PbZnO₂ [Cmcm] was studied in Boltzmann equation in r²SCAN+rVV10 (remark: relaxed again to a b axis 7% shorter than its try's), where its mean fractional phonon linewidth ⟨Γ/ω⟩ at room temperature from r²SCAN equals 5.6 %.